DFT results

According to PET-OMAD-S (machine-learned potential), Ti3MgB8 (space group P6/mmm) has a formation energy of -0.86 eV atom⁻¹.
According to r²SCAN+rVV10, SrZr2N2Br4 (space group P21/m) has a formation energy of -2.03 eV atom⁻¹.
According to r²SCAN, Rh6ScP4 (space group P-6m2) has a formation energy of -0.94 eV atom⁻¹.
According to r²SCAN, Sm3CuSnS7 (space group P63) has a formation energy of -1.69 eV atom⁻¹.
At the r²SCAN+rVV10 level, Pb2O7I2 (space group Pc) shows a formation energy of -0.72 eV atom⁻¹.
According to r²SCAN+rVV10, LuGeTaO6 (space group P312) has a formation energy of -2.95 eV atom⁻¹.
According to r²SCAN+rVV10, CuBaN (space group C2/c) has a formation energy of -0.52 eV atom⁻¹.
At the r²SCAN+U level, nickel trifluoride (space group I41/a) shows a formation energy of -1.82 eV atom⁻¹.
At the r²SCAN+rVV10 level, LaB2C2 (space group P4/mbm) shows a formation energy of -0.54 eV atom⁻¹.
At the r²SCAN+rVV10 level, MgDy2O2Cl4 (space group R-3m) shows a formation energy of -3.10 eV atom⁻¹.
According to SCAN, ordered Ga0.5Al0.5P0.5Sb0.5 (space group Pmm2) (remark: doubtful: it includes the strain energy of another functional's geometry) has a formation energy of -0.31 eV atom⁻¹.
According to LDA, Heusler AlPd2Hf has a formation energy of -0.86 eV atom⁻¹.
According to r²SCAN, AlBaBO4 (space group Cm) has a formation energy of -3.09 eV atom⁻¹.
At the r²SCAN+rVV10 level, Bi4Sr3I2 (space group I4/mmm) shows a formation energy of -1.13 eV atom⁻¹.
According to HSE06, TlAlO2 (space group R32) has a formation energy of -2.16 eV atom⁻¹.
According to PBEsol, F2Pb (space group Fm-3m) has a formation energy of -2.36 eV atom⁻¹. When it is measured, the formation enthalpy is -675.99 kJ/mol (beta, 298.15 K).
At the r²SCAN level, AlAgSiTe4 (space group Pc) shows a formation energy of -0.28 eV atom⁻¹.
According to r²SCAN+rVV10, BiGaTh (space group Cmcm) has a formation energy of -0.55 eV atom⁻¹.
At the MS2 level, Nb2Zr4CN5 (space group P-3m1) (remark: doubtful: it includes the strain energy of another functional's geometry) shows a formation energy of -1.44 eV atom⁻¹.
At the PBEsol level, alpha-calcium fluoride shows a formation energy of -3.97 eV atom⁻¹. In the lab, it shows a formation enthalpy of -1228 kJ/mol (fluorite, 298.15 K).
According to r²SCAN+U, Fe2CaO6 (space group P-31m) has a formation energy of -1.62 eV atom⁻¹.
At the r²SCAN+rVV10 level, RbOH·2H2O (space group I4mm) shows a formation energy of -1.24 eV atom⁻¹. Measurements on RbOH(H2O)2 (phase not stated) find a formation enthalpy of -250.8 kcal/mol (298 K).
At the PBE level, PdNpSb (space group P63mc) shows a formation energy of -0.49 eV atom⁻¹.
At the r²SCAN+rVV10 level, RbLuSe2 (space group P63/mmc) shows a formation energy of -1.97 eV atom⁻¹.
At the r²SCAN level, Re6LaGe2 (space group P4/mmm) shows a formation energy of -0.19 eV atom⁻¹.
According to r²SCAN, Ni3Co5 (space group P63/mmc) has a formation energy of 0.01 eV atom⁻¹.
According to PW91, ScLa3Ge3 (space group P-6m2) (remark: doubtful: it includes the strain energy of another functional's geometry) has a formation energy of -0.73 eV atom⁻¹.
At the PBE level, cubic double perovskite strontium gallium tantalate shows a formation energy of -2.74 eV atom⁻¹.
According to SevenNet-0 (machine-learned potential), A15 Nb3Os (space group Pm-3n) has a formation energy of -0.26 eV atom⁻¹.
At the r²SCAN+U level, AgTiF6 (space group P21/c) shows a formation energy of -2.68 eV atom⁻¹.
According to r²SCAN+U, Ba2LaMoO6 (space group C2/m) has a formation energy of -2.99 eV atom⁻¹.
At the r²SCAN+rVV10 level, NiCs2H6 (space group Fm-3m) shows a formation energy of -0.28 eV atom⁻¹.